formula  symmetry  theory  result
Cr4MoPt  F-43m  r2SCAN meta-GGA  Mo-4d N(E_F) per eV per Mo atom 1.30; Cr-3d N(E_F) per eV per Cr atom 0.92; Pt-5d N(E_F) per eV per Pt atom 0.63
Cu4MgZn3  P4/mmm  r2SCAN meta-GGA  Cu-3d N(E_F) per eV per Cu atom 0.065; Zn-3d N(E_F) per eV per Zn atom 0.006
Au2Cu6Zn3  P-1  r2SCAN meta-GGA  Cu-3d N(E_F) per eV per Cu atom 0.11; Au-5d N(E_F) per eV per Au atom 0.081; Zn-3d N(E_F) per eV per Zn atom 0.008
AsAuCu14  Amm2  r2SCAN meta-GGA  Cu-3d N(E_F) per eV per Cu atom 0.11; Au-5d N(E_F) per eV per Au atom 0.10; As-4s N(E_F) per eV per As atom 0.076; As-4p N(E_F) per eV per As atom 0.51
CaGa6  P4/mmm  r2SCAN meta-GGA  Ca-3d N(E_F) per eV per Ca atom 0.44; Ga-4s N(E_F) per eV per Ga atom 0.036; Ga-4p N(E_F) per eV per Ga atom 0.20
Cu2Ir7La3  R-3m  r2SCAN meta-GGA  La-5d N(E_F) per eV per La atom 0.21; La-4f N(E_F) per eV per La atom 0.041; Ir-5d N(E_F) per eV per Ir atom 0.77; Cu-3d N(E_F) per eV per Cu atom 0.22
SmTlZn  P63/mmc  r2SCAN meta-GGA  Sm-5d N(E_F) per eV per Sm atom 0.93; Zn-3d N(E_F) per eV per Zn atom 0.011; Tl-6s N(E_F) per eV per Tl atom 0.006; Tl-6p N(E_F) per eV per Tl atom 0.22
Ge3Y2Zn  Pnma  r2SCAN meta-GGA  Y-4d N(E_F) per eV per Y atom 0.26; Zn-3d N(E_F) per eV per Zn atom 0.006; Ge-4s N(E_F) per eV per Ge atom 0.009; Ge-4p N(E_F) per eV per Ge atom 0.12
Al4ErNi  Cmcm  r2SCAN meta-GGA  Er-5d N(E_F) per eV per Er atom 0.50; Ni-3d N(E_F) per eV per Ni atom 0.26; Al-3p N(E_F) per eV per Al atom 0.21
Mn12Sc  I-4m2  r2SCAN meta-GGA  Sc-3d N(E_F) per eV per Sc atom 0.53; Mn-3d N(E_F) per eV per Mn atom 0.26
Au2Cu4Pt  I4/mmm  r2SCAN meta-GGA  Pt-5d N(E_F) per eV per Pt atom 0.26; Cu-3d N(E_F) per eV per Cu atom 0.14; Au-5d N(E_F) per eV per Au atom 0.079
GaIn3Te4  I-42m  r2SCAN+rVV10  In-5s N(E_F) per eV per In atom 0.015; In-5p N(E_F) per eV per In atom 0.030; Ga-4s N(E_F) per eV per Ga atom 0.017; Ga-4p N(E_F) per eV per Ga atom 0.004; Te-5s N(E_F) per eV per Te atom 0.004; Te-5p N(E_F) per eV per Te atom 0.019